Crystal, Symmetry, Theory, Remark, Result
orthorhombic Cs₂Li₂TiSe₄, No. 21, r2SCAN+rVV10, -, me* 1.90 m₀
"amorphous BN:H (64 at.% B, 29 at.% N and 7 at.% H, ρ = 3.092 g/cm³)", -, r2SCAN+rVV10, a learned potential made the glass; the glass is under strong stress; this method failed its lab check; its conductivities tend to be low, 600 K thermal conductivity by the Allen-Feldman (AF) method 3.28 W m⁻¹ K⁻¹
tetragonal SrPd₂InSi, No. 129, DFT (r2SCAN), -, Im ε_inter at ħω = 0.5 eV 76; Im ε_inter at ħω = 0.75 eV 46; Im ε_inter at ħω = 1 eV 31; Im ε_inter at ħω = 1.25 eV 21; Im ε_inter at ħω = 1.5 eV 19; Im ε_inter at ħω = 2 eV 8.8
tetragonal Y₂Ni₄CuAs₃, No. 115, DFT (r2SCAN), -, mean Bader charge on yttrium atoms 1.76 e; mean Bader charge on nickel atoms -0.26 e; mean Bader charge on copper atoms -0.18 e; mean Bader charge on arsenic atoms -0.77 e